Computed values

formula & symmetry & system & method & remark & result \\
\hline
Au₃Rb₃Sb₂ & R3̄m & conduction electrons & HSE06 + spin-orbit coupling & - & highest power factor over relaxation time (with a coefficient of at least 100 microvolt per K, 300 K) 3.4 ×10¹⁰ W/(m K² s); highest power factor over relaxation time (with a coefficient of at least 100 microvolt per K, 600 K) 31 ×10¹⁰ W/(m K² s) \\
Cd₂HgO₃ & R3̄m & free holes & r2SCAN + spin-orbit coupling & The undoped crystal's own electrons and holes change the coefficient by 10 μV/K or more up to 10¹⁹ per cm³ at 600 K and up to 10²⁰ at 900 K, and the second set's often at heavier doping and lower temperature too. Those values, of which some even have their sign reversed, hang on the gap, and on giving electrons and holes the same relaxation time. r2SCAN usually makes a gap too narrow. HSE06 gives these bands a gap of 1.35 eV & highest power factor over relaxation time (300 K) 53 ×10¹⁰ W/(m K² s); highest power factor over relaxation time (600 K) 93 ×10¹⁰ W/(m K² s); highest power factor over relaxation time (900 K) 110 ×10¹⁰ W/(m K² s) \\